Computed values

Calculations on K2CeNb5O15 (P4/mbm) with r2SCAN+U yield a formation energy relative to the convex hull of 0.0 meV atom⁻¹ and a density of 4.92 g/cm³.

Calculations on Ba4NpHf3O12 (No. 229) with r2SCAN+U yield a formation energy relative to the convex hull of 25 meV atom⁻¹ and a density of 8.22 g/cm³.

Calculations on Mn2AlCr3S8 (No. 166) with r2SCAN yield a formation energy relative to the convex hull of 0.0 meV atom⁻¹, an atomization energy per atom of 4.30 eV atom⁻¹ and a density of 3.53 g/cm³.

Calculations on YCd3P3 (No. 194) with r2SCAN yield a formation energy relative to the convex hull of 23 meV atom⁻¹, an atomization energy per atom of 3.12 eV atom⁻¹ and a density of 5.30 g/cm³.

Calculations on C6H18MnN4Se3Sn (No. 2) with r2SCAN+rVV10 yield a formation energy relative to the convex hull of 74 meV atom⁻¹, an atomization energy per atom of 3.97 eV atom⁻¹, a density of 2.67 g/cm³ and a ΔE_f with SOC of -0.260 eV atom⁻¹.

Calculations on Ba2HfTiS6 (No. 166) with r2SCAN yield a formation energy relative to the convex hull of 36 meV atom⁻¹, an atomization energy per atom of 5.29 eV atom⁻¹, a density of 4.77 g/cm³ and a ΔE_f with SOC of -2.009 eV atom⁻¹.

Calculations on RbCeTiS4 (P21/m) with r2SCAN+rVV10 yield a formation energy relative to the convex hull of 28 meV atom⁻¹, an atomization energy per atom of 5.07 eV atom⁻¹ and a density of 3.46 g/cm³.

Calculations on Cs2Ag2SnS4 (P42/mcm) with r2SCAN+rVV10 yield a formation energy relative to the convex hull of 57 meV atom⁻¹, an atomization energy per atom of 3.40 eV atom⁻¹, a density of 4.60 g/cm³ and a ΔE_f with SOC of -0.772 eV atom⁻¹. In experiments on Cs2Ag2SnS4 (orthorhombic), the density is 4.796 g/cm³ (calculated from X-ray cell).

With r2SCAN, we obtain for RbK3Os2O6 (No. 147) a formation energy relative to the convex hull of 49 meV atom⁻¹, an atomization energy per atom of 4.48 eV atom⁻¹, a density of 4.22 g/cm³ and a ΔE_f with SOC of -1.423 eV atom⁻¹.

With r2SCAN+rVV10, we obtain for C18H15FN2O2 (No. 2) a formation energy relative to the convex hull of 245 meV atom⁻¹, an atomization energy per atom of 5.15 eV atom⁻¹ and a density of 1.44 g/cm³.

With r2SCAN, we obtain for CuPd2O5 (C2/c) a formation energy relative to the convex hull of 81 meV atom⁻¹, an atomization energy per atom of 3.75 eV atom⁻¹ and a density of 6.93 g/cm³.

With r2SCAN+U+rVV10, we obtain for TlFe2Br6 (No. 5) a formation energy relative to the convex hull of 94 meV atom⁻¹, a density of 4.27 g/cm³ and a ΔE_f with SOC of -0.683 eV atom⁻¹.

Calculations on ErZn3P3 (No. 194) with r2SCAN (remark: 4f levels left out) yield a formation energy relative to the convex hull of 0.0 meV atom⁻¹ and a density of 5.67 g/cm³.

With r2SCAN+rVV10, we obtain for Fr2AgInCl6 (No. 225) a formation energy relative to the convex hull of 0.0 meV atom⁻¹, a density of 5.08 g/cm³ and a ΔE_f with SOC of -1.726 eV atom⁻¹.

Calculations on Ca2ScGaTe5 (No. 36) with r2SCAN+rVV10 yield a formation energy relative to the convex hull of 53 meV atom⁻¹, an atomization energy per atom of 4.00 eV atom⁻¹, a density of 5.15 g/cm³ and a ΔE_f with SOC of -1.305 eV atom⁻¹.

With r2SCAN+U, we obtain for La4Co3O9 (Pnma) a formation energy relative to the convex hull of 20 meV atom⁻¹ and a density of 6.57 g/cm³.

Calculations on Tl2CeI4Br2 (C2/m) with r2SCAN+rVV10 yield a formation energy relative to the convex hull of 68 meV atom⁻¹, an atomization energy per atom of 3.14 eV atom⁻¹, a density of 5.72 g/cm³ and a ΔE_f with SOC of -1.120 eV atom⁻¹.

With r2SCAN+U, we obtain for Ba2Ce2O5 (No. 12) a formation energy relative to the convex hull of 35 meV atom⁻¹ and a density of 6.10 g/cm³.

With r2SCAN, we obtain for Rb4La3PuO8 (No. 166) a formation energy relative to the convex hull of 5 meV atom⁻¹, an atomization energy per atom of 5.33 eV atom⁻¹, a density of 6.03 g/cm³ and a ΔE_f with SOC of -2.783 eV atom⁻¹.

Calculations on Sn7Cl2F12 (No. 174) with r2SCAN yield a formation energy relative to the convex hull of 68 meV atom⁻¹, an atomization energy per atom of 3.89 eV atom⁻¹, a density of 5.10 g/cm³ and a ΔE_f with SOC of -2.162 eV atom⁻¹.

With r2SCAN, we obtain for Rb2PtC2 (No. 164) a formation energy relative to the convex hull of 0.0 meV atom⁻¹, an atomization energy per atom of 4.64 eV atom⁻¹, a density of 4.93 g/cm³ and a ΔE_f with SOC of -0.138 eV atom⁻¹.

With r2SCAN+U, we obtain for ramsdellite MnO2 a formation energy relative to the convex hull of 0.0 meV atom⁻¹ and a density of 4.83 g/cm³. Experiment gives it a density of 4.87 g/cm³ (ramsdellite, X-ray density).

With r2SCAN+U, we obtain for NiMnO2(OH) (No. 36) a formation energy relative to the convex hull of 0.0 meV atom⁻¹ and a density of 4.88 g/cm³.

With r2SCAN, we obtain for Ag2SeO3 (No. 14) a formation energy relative to the convex hull of 0.0 meV atom⁻¹, an atomization energy per atom of 3.36 eV atom⁻¹ and a density of 6.53 g/cm³. Experimentally, Ag2SeO3 (P21/c) has a density of 5.93 g/cm³ (298 K).